DFT results

monoclinic GaBeCuSe3 (No. 8) / r2SCAN+rVV10 / gravimetric O2 uptake in the first step: 4.2 %
orthorhombic In3Ti5 (No. 69) / r²SCAN / V/N: 19.0 Å^3/atom
Tl2PdI2Br2 (Pmm2) / r2SCAN+rVV10 / magnitude of the Br quadrupole coupling constant: 211 MHz / highest pure quadrupole resonance frequency of bromine: 106 MHz
tetragonal GaFe5V4 (No. 123) / r²SCAN (remark: doubtful) / magnetic moment per atom: 0.47 Bohr magnetons per atom
orthorhombic NaYC2N4 (No. 60) / r²SCAN / a-axis electron effective mass: 0.91 mₑ / electron effective mass along c: 2.9 mₑ / me* along b: 3.1 mₑ
tetragonal AlInCu2Se4 (No. 121), Cu-site Mg / HSE06 / E(1+/0) - E_VBM: 1.16 eV / donor ionization energy (1+/0): 0.01 eV
cubic LiBr(100)/cubic BeSe(100) interface / r2SCAN+rVV10 with HSE06 band edges / valence band step from BeSe to LiBr: -2.25 eV / conduction band step from BeSe to LiBr: 0.548 eV
monoclinic Ga2O3, complex of Ga-site Be and O-site N / HSE06 (remark: Be_Ga–N_O(+2) has rearranged away from the named sites; the host may rearrange around Be_Ga–N_O(+2)) / binding energy of the complex for Be_Ga⁰ + N_O²⁺ -> (Be_Ga-N_O)²⁺ (energy cost of separating the pair): 1.66 eV